Simulation summary

Crystal  Space group  Case  Functional  Median free path (heat carriers) [nm]  Median speed (heat carriers) [km/s]  Median lifetime (heat carriers) [ps]
Mn2PtSe6  C2/m  at 600 K  r2SCAN+rVV10  35  2.1  15
strontium calcium bismuth oxide Sr2Ca2Bi2O  I4/mmm  at T = 300 K  r2SCAN+rVV10  31  2.2  14